DFT results

Crystal & Space group & Case & Functional & Result \\
\hline
tetragonal MnFe6Co & P4/mmm, #123 & -1.5% biaxial strain parallel to (001), zero out-of-plane strain & PBE & avg. NN distance rNN 2.425 Å; shortest Co–neighbor distance in the first coordination shell 2.437 Å; longest Co–X distance (X = first-shell neighbor) 2.437 Å \\
tr3-calcium disilicide & - & +2.4% strain along [1-100], no Poisson relaxation & PBEsol & avg. NN distance rNN 2.639 Å; shortest Si–neighbor distance in the first coordination shell 2.421 Å; longest Si–X distance (X = first-shell neighbor) 2.435 Å \\
tetragonal VNb2CN2 & I4/mmm, #139 & cell parameters taken from ZrNb2CN2 & r2SCAN & avg. NN distance rNN 2.122 Å; mean distance d_avg of the 6 nearest atoms from the V site 2.242 Å \\
NaCl-type potassium hydride & - & cell parameters taken from RbH & PBEsol & avg. NN distance rNN 2.963 Å; mean distance d_avg of the 6 nearest atoms from the K site 2.963 Å \\
cubic Mg3Bi(111) surface & Pm-3m, #221 & t_film = 15.8 Å & PBEsol & avg. NN distance rNN 3.185 Å; slab thickness between the outermost nuclei 13.20 Å; separation of the closest pair of atoms 3.154 Å \\
SnGeSb4Te4Se4 & - & atomically thin sheet & PBEsol & avg. NN distance rNN 2.848 Å; vertical distance between the top and bottom atoms 10.96 Å; lattice parameter a 4.127 Å; cell parameter along the b axis 7.146 Å; average distance from Te to its 3 nearest neighbors 2.959 Å; average distance from Se to its 3 nearest neighbors 2.861 Å \\
trigonal BaCd2As2 & P-3m1, #164 & cell parameters taken from BaCd2P2 & PBEsol & avg. NN distance rNN 2.766 Å; mean distance d_avg of the 4 nearest atoms from the As site 2.691 Å \\
monoclinic In3Sn2(110) surface & C2/m, #12 & t_film = 4.6 Å & PBE & avg. NN distance rNN 3.097 Å; slab thickness between the outermost nuclei 2.626 Å; separation of the closest pair of atoms 3.079 Å \\
rhombohedral GeSb2Se4 & R3m, #160 & atomically thin sheet, 1-layer-thick film & rev-vdW-DF2 & avg. NN distance rNN 2.784 Å; vertical distance between the top and bottom atoms 10.53 Å; lattice parameter a 3.992 Å \\
CuRh & P-3m1 & on the lattice of RuRh & PBEsol & avg. NN distance rNN 2.619 Å; mean distance d_avg of the 12 nearest atoms from the Cu site 2.657 Å \\
tetragonal In2GaAlAs4 & P-42m, #111 & cell parameters taken from In2GaAlSb4 & PBEsol & avg. NN distance rNN 2.706 Å; mean distance d_avg of the 4 nearest atoms from the As site 2.741 Å \\